crystal  symmetry  theory  result
Sc2Ta2C3  C2/m  r2SCAN  44 component of the elastic stiffness tensor in Voigt notation 150 GPa; 55 component of the elastic stiffness tensor in Voigt notation 137 GPa; 66 component of the elastic stiffness tensor in Voigt notation 128 GPa; 15 component of the elastic stiffness tensor in Voigt notation 64.8 GPa; 25 component of the elastic stiffness tensor in Voigt notation 1.3 GPa; 35 component of the elastic stiffness tensor in Voigt notation 52.1 GPa
triclinic Sn₂CoTb  P1̄  r2SCAN  44 component of the elastic stiffness tensor in Voigt notation 17.1 GPa; 55 component of the elastic stiffness tensor in Voigt notation 45.2 GPa; 66 component of the elastic stiffness tensor in Voigt notation 43.9 GPa; 14 component of the elastic stiffness tensor in Voigt notation 7.5 GPa; 15 component of the elastic stiffness tensor in Voigt notation -0.4 GPa; 16 component of the elastic stiffness tensor in Voigt notation 0.9 GPa
monoclinic Nb₂Hf₂C₃  C2/m  r2SCAN  46 component of the elastic stiffness tensor in Voigt notation -11.2 GPa
orthorhombic AlInSeS₂  Cmc2₁  r²SCAN+rVV10 and r²SCAN  11 component of the elastic stiffness tensor in Voigt notation 106 GPa; 12 component of the elastic stiffness tensor in Voigt notation 19.0 GPa; 13 component of the elastic stiffness tensor in Voigt notation 31.2 GPa; 22 component of the elastic stiffness tensor in Voigt notation 37.6 GPa; 23 component of the elastic stiffness tensor in Voigt notation 13.7 GPa; 33 component of the elastic stiffness tensor in Voigt notation 124 GPa
tetragonal Au₂MgSc₂  P4/mbm  r2SCAN  11 component of the elastic stiffness tensor in Voigt notation 131 GPa; 12 component of the elastic stiffness tensor in Voigt notation 81.6 GPa; 13 component of the elastic stiffness tensor in Voigt notation 77.7 GPa; 33 component of the elastic stiffness tensor in Voigt notation 124 GPa; 44 component of the elastic stiffness tensor in Voigt notation 32.4 GPa; 66 component of the elastic stiffness tensor in Voigt notation 40.1 GPa
triclinic CoPr₆Br₁₀  P1̄  r²SCAN+rVV10  45 component of the elastic stiffness tensor in Voigt notation 3.4 GPa; 46 component of the elastic stiffness tensor in Voigt notation -0.4 GPa; 56 component of the elastic stiffness tensor in Voigt notation -0.6 GPa
monoclinic Cu₅Si₂S₇  Cc  r2SCAN  46 component of the elastic stiffness tensor in Voigt notation -1.1 GPa
Pd2AuTe4  C2/m  r²SCAN+rVV10  44 component of the elastic stiffness tensor in Voigt notation 15.2 GPa; 55 component of the elastic stiffness tensor in Voigt notation 15.0 GPa; 66 component of the elastic stiffness tensor in Voigt notation 18.8 GPa; 15 component of the elastic stiffness tensor in Voigt notation -3.0 GPa; 25 component of the elastic stiffness tensor in Voigt notation -2.7 GPa; 35 component of the elastic stiffness tensor in Voigt notation -8.6 GPa